Simulation summary

Within DFT-r2SCAN, PrPtF7 (P21/c, No. 14) is found to have a bulk modulus B0 of 45 GPa.

Ir deposited on AlAs(001) was studied in r²SCAN with HSE06 band edges (remark: this method failed a lab check: a barrier's change between two contacts on one III–V crystal; this method failed a lab check: a barrier's change between two nitrides or other such compounds on Si or Ge), where its n-SBH equals 0.94 eV and its p-SBH equals 1.05 eV.

NdAl3(BO3)4 (C2/c, No. 15) was studied in DFT-r2SCAN, where its mh* along b equals 2.5 m0, its mh* at 2° from [101] equals 6.2 m0 and its effective mass of holes at 21° to the a-axis equals 34 m0.

ZrCoZnAl (F-43m, No. 216) was studied in DFT-r2SCAN, where its plasma frequency equals 1.76 eV, its root mean square (RMS) electron velocity on the Fermi surface equals 3.06 ×10⁵ m/s and its resistivity–mean free path product (ρλ) equals 52.4 ×10⁻¹⁶ Ω m².

Within DFT-r2SCAN, NaAs (P21/c, No. 14) is found to have an E_f of -0.52 eV per atom. Experimentally, NaAs (P212121) has a formation enthalpy of -0.499 eV/atom (single crystal, 298.15 K).

Ba2LaF7 (Cm, No. 8) was studied in DFT-HSE06, where its calculated smallest direct gap equals 8.26 eV and its calculated band gap in the presence of spin-orbit coupling equals 8.17 eV.

Electrons as charge carriers in Ca3BiAs (Pmmn, No. 59) was studied in r²SCAN + spin-orbit coupling (remark: The undoped crystal's own electrons and holes change the coefficient by 10 μV/K or more up to 10¹⁹ per cm³ at 900 K, and the second set's often at heavier doping and lower temperature too. Those values hang on the gap, and on giving electrons and holes the same relaxation time. r2SCAN usually makes a gap too narrow. HSE06 gives these bands a gap of 0.90 eV), where its peak relaxation-time-normalized power factor at 300 K equals 17 ×10¹⁰ W/(m K² s), its peak relaxation-time-normalized power factor at 600 K equals 38 ×10¹⁰ W/(m K² s) and its peak relaxation-time-normalized power factor at 900 K equals 54 ×10¹⁰ W/(m K² s).

Within DFT-r2SCAN, LaMgAgAl (F-43m, No. 216) is found to have a reflectance at 450 nm of 60 %, a reflectance at 550 nm of 60 %, a reflectance at 633 nm of 57 % and a reflectance at 650 nm of 57 %.

MoMnC (P21/c, No. 14) was studied in DFT-PBEsol, where its maximum local magnetic moment equals 1.53 Bohr magnetons, its saturation magnetization equals 0.00 T, its unsigned degree of spin polarisation at EF equals 0.00 % and its ferromagnetic stabilization energy relative to the lowest competing magnetic order equals -9 meV per magnetic atom.

Within DFT-PBEsol, HfZr3Nb4N4 (I4mm) is found to have a minimum optical phonon frequency ω_min at the Γ point (imaginary modes negative) of 123.3 cm^-1.

Within r²SCAN+U shifted to the HSE06 gap, BaCrWO6 (C2, No. 5) is found to have a long-wavelength limit of the optical refractive index n∞ of 2.08, an optical permittivity ε_opt of 4.33, a real part of the complex refractive index at 589 nm of 2.19, a Δn(λ → ∞) of 0.213, a birefringence (λ = 589 nm) of 0.297 and a direct-transition absorption onset at α = 1 × 10⁴ cm⁻¹ of 2.74 eV.

ML SnSe supported on PdTe2 was studied in r²SCAN+rVV10, where its ideal work of separation (unrelaxed) equals 0.417 J m-2, its sheet-to-surface distance equals 3.14 Å, its contact work function equals 4.81 eV and its shift of the vacuum level caused by the 2D overlayer equals -0.354 eV.

Within r²SCAN+rVV10 shifted to the HSE06 gap, RbKHfS3 (C2/c, No. 15) is found to have a refractive index n for 589 nm light polarised nearly normal to the b–c plane of 2.03, a n (E ∥ b, λ = 589 nm) of 2.20 and a refractive index at 589 nm at 10° to the c axis of 2.24.

Within DFT-r2SCAN, ScPd5Te (P4/mmm) is found to have a Te 5p electron count per atom (filled states) of 4.1 and a DOS-weighted average of E − EF over occupied Te 5p states of -4.93 eV.

Hf6Nb2Mn11 (P-6m2, No. 187) was studied in r²SCAN+DMFT at 600 K with a fixed double counting, where its relative DMFT spectral weight of the magnetic ions at the poorer gap edge (taken as 0 for no gap or a gap set by a wide band) equals 0.00 %.

Within DFT-r2SCAN, BaIrIn (C2/m, No. 12) is found to have a plasma frequency of 2.48 eV, a root mean square (RMS) electron velocity on the Fermi surface of 3.42 ×10⁵ m/s, a resistivity–mean free path product (ρλ) of 31.3 ×10⁻¹⁶ Ω m², a lowest free-carrier plasma energy of 1.75 eV, a largest principal plasma frequency of 3.06 eV and a product of bulk resistivity and mean free path (ρ0λ) along the optimal axis of 20.2 ×10⁻¹⁶ Ω m².